Computed values

With r²SCAN linear response, Monte Carlo, we obtain for O3 Os1 Tl1 in R-3 (transition: Néel) a Néel temperature by linear response of 380 K.